Computed values

anorpiment (arsenious sulfide) (space group P-1), O at the S position, Wyckoff position 2i (0.24, 0.38, 0.25), at the chemical potential limit that most favours the defect by r2SCAN+rVV10 with HSE06 band edges => defect formation energy ΔHD,q (q = 0, EF = EV) 0.29 eV, defect formation energy ΔHD,q (q = -1, EF = EV) 3.28 eV, defect formation energy ΔHD,q (q = -2, EF = EV) 5.27 eV
pectolite (NaCa2Si3O8(OH)), F at the O position, Wyckoff position 2i (0.37, 0.71, 0.35), at the chemical potential limit that most favours the defect by r2SCAN with HSE06 band edges => defect formation energy ΔHD,q (q = +1, EF = EV) -2.07 eV, defect formation energy ΔHD,q (q = 0, EF = EV) 3.81 eV, defect formation energy ΔHD,q (q = -1, EF = EV) 8.48 eV
WO(P2O7) (space group C2/m), O vacancy, site 8j at 0.11 0.26 0.11, in the growth that favours it most by r2SCAN+rVV10 with HSE06 band edges (remark: further charges may be stable) => defect formation energy ΔHD,q (q = +2, EF = EV) -4.24 eV, defect formation energy ΔHD,q (q = +1, EF = EV) -2.00 eV
tetragonal Ag2BeGeS4 (space group I-4), antisite Ge on the S sublattice, growth conditions giving the lowest defect formation energy by r2SCAN with HSE06 band edges => defect formation energy ΔHD,q (q = +4, EF = EV) 1.49 eV, defect formation energy ΔHD,q (q = +3, EF = EV) 1.65 eV, defect formation energy ΔHD,q (q = +2, EF = EV) 1.03 eV, defect formation energy ΔHD,q (q = +1, EF = EV) 1.42 eV, defect formation energy ΔHD,q (q = 0, EF = EV) 2.39 eV, defect formation energy ΔHD,q (q = -1, EF = EV) 4.07 eV